DFT results

## LaMgRhSn₂ [P4/nmm]
r²SCAN results
absorptive part of the interband relative permittivity at 0.5 eV: 26
absorptive part of the interband relative permittivity at 0.75 eV: 16
absorptive part of the interband relative permittivity at 1 eV: 17
absorptive part of the interband relative permittivity at 1.25 eV: 19
absorptive part of the interband relative permittivity at 1.5 eV: 23
absorptive part of the interband relative permittivity at 2 eV: 19

## Ti2Pd2Cu3 [C2/m]
r²SCAN results
absorptive part of the interband relative permittivity at 3 eV: 20
absorptive part of the interband relative permittivity at 5 eV: 8.1

## ScCu5 [P6/mmm]
r²SCAN results
absorptive part of the interband relative permittivity at 3 eV: 12
absorptive part of the interband relative permittivity at 5 eV: 5.5

## CrZnAl₂ [P4/mmm]
r²SCAN results
absorptive part of the interband relative permittivity at 3 eV: 14
absorptive part of the interband relative permittivity at 5 eV: 13

## RhPt₂Au [P4/mmm]
r²SCAN results
absorptive part of the interband relative permittivity at 0.5 eV: 94
absorptive part of the interband relative permittivity at 0.75 eV: 78
absorptive part of the interband relative permittivity at 1 eV: 63
absorptive part of the interband relative permittivity at 1.25 eV: 48
absorptive part of the interband relative permittivity at 1.5 eV: 38
absorptive part of the interband relative permittivity at 2 eV: 23

## HfZrPd₂Ag₂In₂ [P4̄m2]
r²SCAN results
absorptive part of the interband relative permittivity at 0.5 eV: 19
absorptive part of the interband relative permittivity at 0.75 eV: 21
absorptive part of the interband relative permittivity at 1 eV: 29
absorptive part of the interband relative permittivity at 1.25 eV: 29
absorptive part of the interband relative permittivity at 1.5 eV: 23
absorptive part of the interband relative permittivity at 2 eV: 12

## ZrNb₂Ru₃ [P4/mmm]
r²SCAN results
absorptive part of the interband relative permittivity at 3 eV: 31
absorptive part of the interband relative permittivity at 5 eV: 17

## HfPd3In2 [Cmmm]
r²SCAN results
absorptive part of the interband relative permittivity at 0.5 eV: 81
absorptive part of the interband relative permittivity at 0.75 eV: 40
absorptive part of the interband relative permittivity at 1 eV: 31
absorptive part of the interband relative permittivity at 1.25 eV: 27
absorptive part of the interband relative permittivity at 1.5 eV: 21
absorptive part of the interband relative permittivity at 2 eV: 18